According to DFT (r2SCAN), orthorhombic sodium tantalum nitride NaTa3N5 (Cmcm, orthorhombic) has a ρλ along the worst axis of 30.1 ×10⁻¹⁶ Ω m². According to DFT (r2SCAN), monoclinic lanthanum vanadium nitride La2VN3 (C2/c, monoclinic) has a ρλ along the worst axis of 111 ×10⁻¹⁶ Ω m². At the r²SCAN+rVV10 level, rhombohedral potassium plutonium hafnium sulfide K4Pu3HfS8 (R-3m, rhombohedral) shows a ρλ along the worst axis of 364 ×10⁻¹⁶ Ω m² and a degree of spin polarization of the current of 100 %. According to DFT (r2SCAN), orthorhombic Y5ZrIr6 intermetallic (Cmmm, orthorhombic) has a ρλ along the worst axis of 27.4 ×10⁻¹⁶ Ω m². According to DFT (r2SCAN), tetragonal La4Mg3Ni intermetallic (P4/mmm, tetragonal) has a ρλ along the worst axis of 34.3 ×10⁻¹⁶ Ω m². At the DFT (r2SCAN) level, Nb5SiB2 (I4/mcm) shows a ρλ along the worst axis of 23.0 ×10⁻¹⁶ Ω m². According to DFT (r2SCAN), Ga4Sn (C2/m) has a ρλ along the worst axis of 15.6 ×10⁻¹⁶ Ω m². At the DFT (r2SCAN) level, orthorhombic nickel ruthenium germanide Ni3RuGe2 (Pmc21, orthorhombic) shows a ρλ along the worst axis of 44.4 ×10⁻¹⁶ Ω m². At the DFT (r2SCAN) level, Y3Zn2Al4 (C2/m) shows a ρλ along the worst axis of 18.5 ×10⁻¹⁶ Ω m². According to DFT (r2SCAN), Sm-type Tm has a ρλ along the worst axis of 69.9 ×10⁻¹⁶ Ω m². At the DFT (r2SCAN) level, monoclinic Pd2AgSn8 intermetallic (C2/m, monoclinic) shows a ρλ along the worst axis of 18.7 ×10⁻¹⁶ Ω m². According to r²SCAN+rVV10, SnBi (I-4m2) has a ρλ along the worst axis of 9.37 ×10⁻¹⁶ Ω m². According to DFT (r2SCAN), trigonal calcium cobalt phosphide CaCo2P2 (P-3m1, trigonal) has a ρλ along the worst axis of 25.1 ×10⁻¹⁶ Ω m². According to DFT (r2SCAN), Ca4Au3Ga (Pmm2) has a ρλ along the worst axis of 30.6 ×10⁻¹⁶ Ω m². According to r²SCAN+rVV10, orthorhombic SnBiAsS (Pmm2, orthorhombic) has a ρλ along the worst axis of 333 ×10⁻¹⁶ Ω m². According to DFT (r2SCAN), TaCu2Zn (P4/mmm) has a ρλ along the worst axis of 9.50 ×10⁻¹⁶ Ω m². According to DFT (r2SCAN), Ta2C (Pbcn) has a ρλ along the worst axis of 32.3 ×10⁻¹⁶ Ω m². According to DFT (r2SCAN), tetragonal Sc5Pd4Sn intermetallic (P4/mmm, tetragonal) has a ρλ along the worst axis of 22.5 ×10⁻¹⁶ Ω m². According to DFT (r2SCAN), Ta4AlP (P4/mcc) has a ρλ along the worst axis of 29.1 ×10⁻¹⁶ Ω m². At the DFT (r2SCAN) level, hexagonal Hf3Co2NiGa3 intermetallic (P-62m, hexagonal) shows a ρλ along the worst axis of 36.7 ×10⁻¹⁶ Ω m². According to r²SCAN+rVV10, La12Co5Rh (C2/m) has a ρλ along the worst axis of 31.9 ×10⁻¹⁶ Ω m² and a degree of spin polarization of the current of -5 %. At the DFT (r2SCAN) level, tetragonal VFe2Co intermetallic (P4/mmm, tetragonal) shows a ρλ along the worst axis of 8.81 ×10⁻¹⁶ Ω m² and a degree of spin polarization of the current of 12 %. According to DFT (r2SCAN), tetragonal zirconium germanide Zr2Ge (I4/mmm, tetragonal) has a ρλ along the worst axis of 21.2 ×10⁻¹⁶ Ω m². According to DFT (r2SCAN), Fe3Ni12Ru (P4/mmm) has a ρλ along the worst axis of 10.5 ×10⁻¹⁶ Ω m² and a degree of spin polarization of the current of 66 %.